Computed values

* Sr-Rh-Bi compound SrRhBi2 (P4/nmm): r2SCAN+rVV10 net magnetic moment 0.10 μB/atom
* NaCuMnTeSe (P3m1), 1 + 1 superlattice: BEEF-vdW net magnetic moment 1.00 μB/atom
* Heusler Co2FeGa: DFT-r2SCAN net magnetic moment 1.29 μB/atom; vs measured: saturation moment per atom = 1.3 μB (low temperature compared to Tc, SQUID magnetometry)
* BiCrCl6 (C2), spins up-up-down: LDA+U net magnetic moment 0.12 μB/atom
* Y-Ni-Ir compound Y2NiIr (P2_1/m): DFT-r2SCAN net magnetic moment 0.00 μB/atom
* PbS3 (lead sulfide) (P2_1/m): r2SCAN+rVV10 net magnetic moment 0.00 μB/atom
* KB3CN2 (Amm2): DFT-r2SCAN net magnetic moment 0.00 μB/atom
* Cr2ZnGe (P213): DFT-r2SCAN net magnetic moment 0.00 μB/atom
* Rh-Pt compound Rh4Pt3 (Imm2): DFT-r2SCAN net magnetic moment 0.00 μB/atom
* Rb2Pd2NpSe4 (rubidium palladium neptunium selenide) (C2/m): r2SCAN+rVV10 net magnetic moment 0.00 μB/atom
* Mo-Co-Cu compound MoCoCu2 (P4/mmm), on the lattice of MoCoNi2: DFT-r2SCAN net magnetic moment 0.71 μB/atom
* PbFeIn2O6 (lead iron indium oxide) (R3): r2SCAN+U net magnetic moment 0.41 μB/atom